Simulation summary

Lu₃YO₆ (R3, rhombohedral), temperature: 300 by Boltzmann equation in r2SCAN -> smallest principal value of the lattice thermal conductivity tensor at 300 K from the Boltzmann transport equation with r²SCAN 10.93 W/(m·K), ratio of maximum to minimum directional lattice thermal conductivity at 300 K from the Boltzmann transport equation with the r2SCAN functional 1.07, average phonon linewidth-to-frequency ratio at 300 K from the Boltzmann transport equation with r2SCAN 1.70 %, relative coherence contribution to the lattice thermal conductivity at 300 K (BTE, r2SCAN) 2.00 %